Simulation summary

[HSE06 + spin-orbit coupling] TiS2 in R-3m, electrons: Seebeck coefficient at 300 K (doping 1e+18 per cm³) = -592 μV/K, Seebeck coefficient at 300 K (doping 1e+19 per cm³) = -394 μV/K, Seebeck coefficient at 300 K (doping 1e+20 per cm³) = -206 μV/K, Seebeck coefficient at 300 K (doping 1e+21 per cm³) = -72 μV/K